DFT results

| crystal | space group | case | functional | E_vac − E_CBM [eV] |
|---|---|---|---|---|
| orthorhombic Sr2Ge | Pnma, orthorhombic | (101) face, outermost layer Sr, subsurface Ge, from the bulk band edges | r2SCAN meta-GGA | 2.03 |
| potassium titanium fluoride (K2TiF6) | P-3m1, trigonal | (0001) face, outermost layer K, subsurface 3 F, from the bulk band edges | HSE06 hybrid DFT | 2.46 |
| AgBGeO4 | I-4, tetragonal | (100) face, 12.1-Å-thick slab | HLE17 | 4.28 |
| RuSbTe | P2_1, monoclinic | (001) face, outermost layer Te, subsurface Sb, from the bulk band edges | HSE06 hybrid DFT | 3.50 |
| zinc beryllium selenide (ZnBeSe2) | Pmc2_1, orthorhombic | (010) face, outermost layer Se, subsurface Be, from the bulk band edges | r2SCAN meta-GGA | 3.04 |
| L-SbOF | - | (102) face, outermost layer a half-occupied layer of Sb, subsurface F (out of OF), O and Sb, from the bulk band edges | HSE06 hybrid DFT | 1.50 |
| bismuth tantalum oxide (BiTa3O9) | P2_1/m, monoclinic | (10-2) face, outermost layer 2 O, subsurface 2 O and O, from the bulk band edges | HSE06 hybrid DFT | 4.21 |
| lithium lanthanum copper oxide (LiLa4CuO8) | Cmmm, orthorhombic | (010) face, outermost layer O, subsurface O and 2 La, from the bulk band edges | HSE06 hybrid DFT | 3.15 |